First-principles data

r2SCAN meta-GGA predicts that ZrFe$_4$Rh in F$\bar{4}$3m has an electronic density of states at the Fermi level N(E$_F$) of 0.74 per eV per atom. r2SCAN meta-GGA gives Cr$_2$IrC in P6$_3$/mmc an electronic density of states at the Fermi level N(E$_F$) of 0.66 per eV per atom.